Q: What does r²SCAN+U give for NiAc2O4 (I4/mmm)?
A: The mean on-site interatomic force constant (IFC) for Ni is 255 N/m, the mean on-site interatomic force constant (IFC) for Ac is 175 N/m and the mean on-site interatomic force constant (IFC) for O is 129 N/m.

Task: estimate the r²SCAN+rVV10 result for a TaNi2(001) (I4/mmm)/aluminum fluoride (01-12) (R-3c) stack.
Answer: shortest film–substrate distance 1.92 Å and interface dipole (ID) -1.02 eV

Q: What does r²SCAN+rVV10 give for BiY4PTe2 (P2/m)?
A: The bulk modulus is 69 GPa.

Task: estimate the rVV10 result for LiTcCl6 (C2/m).
Answer: density of states N(E) averaged over approximately E_F ± 0.2 eV 1.208 states/eV per atom, G_H 10.09 GPa, Young's modulus E in the Hill approximation 26.21 GPa and Poisson's ratio (Hill) 0.299